compound; symmetry; case; method; result
wurtzite zinc monoselenide; -; Tb-for-Zn substitution (TbZn), under the most favorable growth conditions for the defect; r2SCAN with HSE06 band edges; "charge-state +1 formation energy (E_F at the VB maximum) -0.15 eV; charge-state 0 formation energy (E_F at the VB maximum) 2.28 eV; charge-state -1 formation energy (E_F at the VB maximum) 5.19 eV"
Bi3O4Cl; C2/c; -; HSEsol; "a 19.142 Å; b lattice parameter 5.628 Å; cell parameter along the c axis 5.666 Å; crystallographic angle β 105.61 °"
YCuS2; P212121; -; DFT-r2SCAN; "main component V_zz of the EFG tensor at Y 3.47 ×10²¹ V/m²; η of the EFG at Y 0.66; main component V_zz of the EFG tensor at Cu 2.65 ×10²¹ V/m²; η of the EFG at Cu 0.67; absolute value of the nuclear quadrupole coupling constant of copper 14.1 MHz; highest ν_NQR(Cu) 7.55 MHz"
ZnBeTe2; I-42d; -; DFT-HSE06; theoretical band gap 2.8 eV